First-principles data

We ran DFT-HSE06 on Ti8O13 (P-1) and found that its theoretical energy gap is 1.0 eV.
We ran r2SCAN + SOC on NaCaVF6 (P4_2nm) and found that its spin-only saturation magnetization μ₀M_s is 0.19 T.
When Zr2ZnN (Cmcm) is calculated with DFT-r2SCAN, the shear modulus of elasticity is 93 GPa and the elastic modulus is 232 GPa.
When YMgPd (10-10) (P-62m) (outermost layer Y, subsurface Pd) is calculated with DFT-r2SCAN, the work function Φ is 3.1 eV.
When CsDyGeBr6 (P312) is calculated with DFT-HSE06 (remark: 4f levels left out), the theoretical E_g^dir is 4.47 eV.
When the point defect Ni(Ga) in AgCd2GaS4 (I-42m) is calculated with DFT-HSE06, the (0/−1) level relative to the valence band maximum is 0.68 eV and the (0/−1) level's depth below the conduction band minimum is 1.42 eV.
When hexagonal molybdenum diselenide (0001) covered by rhombohedral NaInSe2(11-20), lattice match 2 is calculated with r2SCAN+rVV10 with HSE06 band edges, the valence band lineup (NaInSe2 measured from MoSe2) is -0.389 eV and the conduction band lineup (NaInSe2 measured from MoSe2) is -0.00891 eV.
When C8H12FeK2N12 (R-3) is calculated with DFT-HSE06, the theoretical E_g^dir is 5.74 eV and the theoretical SOC-corrected band gap is 5.72 eV.
When GaSbO4 (I4_1md) is calculated with DFT-r2SCAN, the Fröhlich α (electrons) is 1.10, the binding energy of the electron polaron is 85 meV, the electron polaron mass is 0.31 m_0, the Frohlich coupling strength for holes is 2.67, the binding energy E_pol of a hole polaron is 211 meV and the m* (hole polaron) is 2.6 m_0.
When C14H12O8S4 (P-1) is calculated with r2SCAN+rVV10, the energy above the convex hull is 278 meV/atom, the cohesive energy per atom is 4.84 eV per atom and the calculated density is 1.76 g/cm^3.
We ran DFT-r2SCAN on Rh8Zn3Si5 (R3) and found that its bulk modulus B is 206 GPa.
When Al3Te3I (Pnma) is calculated with r2SCAN+rVV10, the Al a-axis RMS displacement at 298 K is 0.139 Å, the square root of the b-axis mean-square displacement of Al at 298 K is 0.124 Å, the square root of the c-axis mean-square displacement (MSD) of Al at 298 K is 0.132 Å, the Te a-axis RMS displacement at 298 K is 0.141 Å, the square root of the b-axis mean-square displacement of Te at 298 K is 0.116 Å and the square root of the c-axis mean-square displacement (MSD) of Te at 298 K is 0.126 Å.
When silver(110)/monolayer palladium diselenide is calculated with r2SCAN+rVV10 (remark: the sheet didn't stay whole), the rigid work of separation is 1.12 J/m², the vertical separation d_z at the interface is 1.98 Å and the contact work function is 4.14 eV.
When SiO2 (I4_1/amd) is calculated with DFT (LDA), the hole conductivity effective mass (directional harmonic mean) is 2.465 m_0.
We ran DFT-r2SCAN on HfZr2N (Cmc21) and found that its electronic DOS at the Fermi energy is 0.61 per eV per atom.
We ran DFT-r2SCAN on ordered Ba0.5Ca1.5Mg (P4/mmm) and found that its shear modulus of elasticity is 12.0 GPa, its elastic modulus is 29.5 GPa, its lateral contraction ratio ν is 0.23, its calculated density is 2.19 g/cm^3, its K is 18.5 GPa and its A_U is 0.52.
When Ba3Ir4Ga4 (I-43m) is calculated with DFT-r2SCAN, the Im ε_inter at ħω = 0.5 eV is 59, the Im ε_inter at ħω = 0.75 eV is 45, the Im ε_inter at ħω = 1 eV is 14, the Im ε_inter at ħω = 1.25 eV is 16, the Im ε_inter at ħω = 1.5 eV is 18 and the Im ε_inter at ħω = 2 eV is 16.
We ran DFT (LDA) on CrP (P6_3/mmc) and found that its electronic density of states near the Fermi level (within about 0.4 eV) is 0.571 states/eV per atom.
We ran DFT-r2SCAN on Lu3LiAl2 (P4/mmm) and found that its volume per atom is 22 Å^3/atom.
We ran DFT-r2SCAN on Fe5Co2 (C2/m) and found that its Co magnetic moment is 1.98 μB.
We ran MACE-MPA-0 (machine-learned potential) on ZnCd3Hg2Se4Te2 (Cm) and found that its Voigt–Reuss–Hill shear modulus is 14.31 GPa, its VRH Young's modulus is 38.32 GPa, its highest zone-center phonon frequency of the computed cell is 173.1 1/cm, its enthalpy of mixing ΔH_mix from the P3m1 end members Cd2HgSe2Te and Zn2HgSe2Te is 5.240 meV/atom, its ν_H is 0.339 and its polycrystalline longitudinal sound velocity is 3.110 km s⁻¹.
When Rb2C2 (Pnma) is calculated with DFT-r2SCAN, the number of 4p electrons per rubidium atom in filled states is 6.0, the DOS-weighted average of E − E_VBM over occupied Rb 4p states is -10.56 eV, the number of 2p electrons per carbon atom in filled states is 3.3 and the DOS-weighted average of E − E_VBM over occupied C 2p states is -1.19 eV.
When Co2Ga3 (P-3m1) is calculated with DFT-r2SCAN, the unscreened plasma energy of the conduction electrons is 4.76 eV, the lowest bare plasma energy over all polarisations is 4.12 eV, the lowest plasmon excitation energy is 16.19 eV, the solar absorptance of an opaque sample is 47 %, the visible light transmittance of a 10 nm film is 39 % and the energy width ΔE of the hyperbolic window is 0.00 eV.
When Li3PmSm2Te6 (C2/m) is calculated with DFT-HSE06 (remark: 4f levels left out), the theoretical energy gap is 1.4 eV.
When LiTaO2 (P-6m2) is calculated with DFT-r2SCAN, the calculated density is 9.54 g/cm^3, the energy relative to competing phases is 16 meV/atom and the cohesive energy per atom is 6.35 eV per atom.
We ran r2SCAN+rVV10 on Ba7InSb2O2 (I4/mmm) and found that its In-site V_zz is -11.6 ×10²¹ V/m², its asymmetry parameter of the electric field gradient at In is 0.63, its magnitude of the In quadrupole coupling constant is 217 MHz, its position of the highest-frequency peak in the indium NQR spectrum is 35.0 MHz, its Sb-site V_zz is -6.00 ×10²¹ V/m² and its asymmetry parameter of the electric field gradient at Sb is 0.15.
When TaIrAl2 (P4/mmm) is calculated with DFT-r2SCAN, the electronic DOS at the Fermi energy is 0.23 per eV per atom.
When amorphous Ge17Te64Se19 is calculated with r2SCAN+rVV10 (remark: a learned potential made the glass), the constant-volume specific heat (harmonic approximation, 500 K) is 0.226 kJ/(kg K) and the constant-volume specific heat (harmonic approximation, 600 K) is 0.227 kJ/(kg K).
We ran r2SCAN and r2SCAN+rVV10 on Al7Te10 (R32) (remark: signs depend on the cell's orientation) and found that its electronic contribution to the electro-optic coefficient r11 is -0.80 pm/V and its electronic contribution to the electro-optic coefficient r41 is 0.00 pm/V.
When K3ReH8 (I-42m) is calculated with DFT-r2SCAN, the electron effective mass m_n* (density of states) is 1.9 m_0, the effective density of states at the conduction band edge at 300 K is 6.7e+19 cm^-3, the CB1–CB2 separation is 0.85 eV, the hole eff. mass is 9.6 m_0, the hole DOS effective mass is 17 m_0 and the effective density of states in the valence band at 300 K is 1.7e+21 cm^-3.
When Cs2CeNp2Se6 (C2/m) is calculated with r2SCAN+rVV10, the magnetic moment is 0.7 μ_B/atom.
When the point defect Y(i) in YSc3O6 (Ia-3) is calculated with r2SCAN with HSE06 band edges, the (0/−1) level relative to the valence band maximum is 5.16 eV and the (0/−1) level's depth below the conduction band minimum is 0.25 eV.